DFT results

MACE-MPA-0+D3(BJ) (machine-learned potential) gives rhombohedral Sr3Bi2Se6 (R-3m) a unit cell volume (hexagonal axes) of 968.6 Å³ and a number of formula units Z of 3. PBE predicts that rhombohedral MgPt2In3 (R3m) has a conventional cell volume (hexagonal axes) of 398.9 Å³, a number of formula units Z of 3 and a volume per atom of 22.16 Å³. r²SCAN+rVV10 predicts that tetragonal Ba2OSe (P4/nmm) has a unit cell volume of 232.6 Å³ and a number of formula units Z of 2. MACE-MPA-0 (machine-learned potential) predicts that monoclinic PtNi4 (C2/m) has a unit cell volume (10 atoms) of 120.1 Å³.